Simulation summary

At the r2SCAN+U level, NaSrVO₄ (P3, no. 143) shows a volume of the conventional unit cell (Z = 8) of 796.3 Å³.
According to r2SCAN, Pt2Pd8Sn (C2/m) has a cell volume V (Z = 2) of 337.0 Å³.
At the PBEsol level, Mn₂Ag₂AsS₆ (C2/c, no. 15) shows a unit cell volume of 797.0 Å³ and a number of formula units Z of 4.
At the r2SCAN level, YNi2Sn3 (I4/mmm) shows a volume of the unit cell of 493.0 Å³ and a number of atoms in the cell of 24.
According to LDA, ZrSn₃SSe₇ (P3m1, no. 156) has a unit cell volume (Z = 1) of 288.8 Å³.
At the LDA level, chalcopyrite CuGaS₂ shows a cell volume (16 atoms) of 287.7 Å³.
At the MACE-MPA-0 (machine-learned potential) level, MgHgZn₂O₄ (Ima2, no. 46) shows a cell volume V of 460.6 Å³, a number of atoms in the cell of 32 and a volume per atom of 14.39 Å³.
At the SevenNet-0 (machine-learned potential) level, Na2ScBO4 (I-4) shows a unit-cell volume (16 atoms) of 194.8 Å³ and a volume per atom of 12.18 Å³.
At the r2SCAN+D3(BJ) level, Ca4AsSbO (I4mm) shows a conventional cell volume of 333.5 Å³ and a number of atoms in the cell of 14.
According to PBEsol, Sc₂Mn₄SiGeC₂ (Amm2, no. 38) has a cell volume of 250.4 Å³ and a number of atoms in the cell of 20.
According to HSE06, tetragonal Cd₃P₂ has a volume of the unit cell (40 atoms) of 958.0 Å³ and a volume per atom of 23.95 Å³.
According to r2SCAN+U, CaPuGe₂O₇ (C2, no. 5) has a volume of the conventional unit cell (22 atoms) of 318.6 Å³.
At the r2SCAN+U level, NaTlRhMo₂O₃(PO₄)₃ (Pmmn, no. 59) shows a unit cell volume (46 atoms) of 609.0 Å³.
At the r2SCAN+rVV10 level, Mo2RuCu (Fm-3m) shows a volume of the conventional unit cell (Z = 4) of 227.1 Å³.
According to r2SCAN, Mn₂Ge (P6₃/mmc, no. 194) has a cell volume V (Z = 2) of 86.52 Å³ and a volume per atom of 14.42 Å³.
According to GFN1-xTB (tight binding), In₄As₃Sb (I4̄2m, no. 121) has a unit cell volume of 474.6 Å³ and a number of atoms in the cell of 16.